Simulation summary

When Ag4Au5Ga [P-1] is calculated with r²SCAN (remark: metallic, and in good metals electrons carry most of the heat), the ratio of bulk to shear moduli (K/G) is 6.74, the longitudinal speed of sound is 3.22 km s⁻¹, the transverse sound velocity is 1.13 km s⁻¹, the mean sound speed is 1.29 km s⁻¹, the θ_D is 148 K and the minimal lattice thermal conductivity (k_min) is 0.46 W/m·K.

When an Y interstitial in Ga5Y3O12 [No. 230] is calculated with r2SCAN with HSE06 band edges, the number of singly occupied orbitals in the +3 charge state is 0.00, the number of singly occupied orbitals in the +2 charge state is 1 and the number of singly occupied orbitals in the +1 charge state is 0.00.

We ran r2SCAN+rVV10 on Mo2MgO7 [No. 14] and found that its modulus of rigidity is 17 GPa and its Young's modulus E is 39 GPa.

We ran r2SCAN+SOC on holes in BaV2O6 [C222] and found that its 300 K Seebeck coefficient when doped to 1e+18 carriers per cubic centimeter is 662 μV/K, its 300 K Seebeck coefficient when doped to 1e+19 carriers per cubic centimeter is 464 μV/K, its 300 K Seebeck coefficient when doped to 1e+20 carriers per cubic centimeter is 266 μV/K and its 300 K Seebeck coefficient when doped to 1e+21 carriers per cubic centimeter is 77 μV/K.

We ran r²SCAN on AlZn4Ag3Ba2 [No. 115] and found that its Drude plasma energy ħΩ_p is 3.96 eV, its v_F,rms is 5.04 ×10⁵ m/s, its ρ·λ is 18.0 ×10⁻¹⁶ Ω m², its smallest intraband plasma frequency is 3.12 eV, its plasma frequency along the direction where it is highest is 4.31 eV and its figure of merit ρλ along the optimal transport axis is 15.0 ×10⁻¹⁶ Ω m².

We ran DFT-LDA on Cu21Ir2Ag [No. 10] (remark: doubtful: it includes the strain energy of another functional's geometry) and found that its formation enthalpy is 0.09 eV/atom.

When a neutral missing In atom (next to 2 Zn) in In2ZnSr2 [No. 12] (30-atom supercell, elemental reference states) is calculated with HSE (remark: doubtful: it includes the strain energy of another functional's geometry), the formation enthalpy is 1.26 eV.

When LaZnInTe3 [P21/m] is calculated with r2SCAN+rVV10, the electron occupation of the 5d subshell per lanthanum atom is 1.9, the electron occupation of the 4f subshell per lanthanum atom is 0.2, the mean energy of the filled lanthanum 4f states measured from the valence band edge is -1.40 eV, the electron occupation of the 3d subshell per zinc atom is 10, the mean energy of the filled zinc 3d states measured from the valence band edge is -7.40 eV and the electron occupation of the 5s subshell per indium atom is 1.9.

We ran r²SCAN on Y4RuGa12 [Im-3m] and found that its mean Bader atomic volume of yttrium is 15.4 Å³, its mean Bader atomic volume of ruthenium is 20.9 Å³ and its mean Bader atomic volume of gallium is 19.3 Å³.

When WMnB [Pnma] is calculated with r²SCAN, the C44 is 243 GPa, the C55 is 181 GPa and the C66 is 271 GPa.

When Ti2HfC [No. 65] is calculated with GGA-PBEsol, the polycrystalline transverse sound velocity is 3.042 km s⁻¹ and the θ_D^el is 407.3 K.

We ran GGA-PBEsol on the (20-21) surface of LuIr3Ga2 [P6/mmm] and found that its E_surf is 1.64 J m-2.